cuprous nitrate (space group Pnma) was studied in HSE06+D3, where its unit cell volume (Z = 4) equals 246.0 Å³.

VNbMoMn (space group P42/mmc) was studied in SevenNet-l3i5 (machine-learned potential), where its unit cell volume (Z = 2) equals 117.5 Å³.

Within PBE, GeSi5 (space group Cmc21) is found to have a unit cell volume (Z = 4) of 538.9 Å³ and a volume per atom of 22.45 Å³.

Within PBEsol, HfTa2C2Si (space group P-3m1) is found to have a unit cell volume of 79.57 Å³ and a number of atoms in the cell of 6.

Within rev-vdW-DF2, LaSc2N (space group R-3m) is found to have a unit cell volume (hexagonal axes) of 243.2 Å³ and a number of formula units Z of 3.

Within r2SCAN+rVV10, BeGeAsP (space group Cc) is found to have a unit cell volume of 294.9 Å³ and a number of atoms in the cell of 16.

Within r²SCAN, ordered SrZr0.5Ti0.5O3 (space group I4/m) is found to have a unit cell volume of 258.0 Å³, a number of atoms in the cell of 20 and a volume per atom of 12.90 Å³.

Within PBE, NiCu2 (space group Fm-3m) is found to have a unit cell volume (Z = 4) of 166.4 Å³.

V5Cr (space group Cmmm) was studied in PET-OMat-S (machine-learned potential), where its unit cell volume equals 157.0 Å³ and its number of atoms in the cell equals 12.

Within MACE-MPA-0 (machine-learned potential), ordered Sn0.25Ge0.75Te (space group Cmmm) is found to have a unit cell volume of 454.7 Å³, a number of atoms in the cell of 16 and a volume per atom of 28.42 Å³.

InB5AsSb5 (space group Cm) was studied in PBE, where its unit cell volume equals 479.3 Å³ and its number of atoms in the cell equals 24.

Within SevenNet-l3i5 (machine-learned potential), Ga2AlAs3 (space group Cmc21) is found to have a unit cell volume of 570.6 Å³ and a number of formula units Z of 4.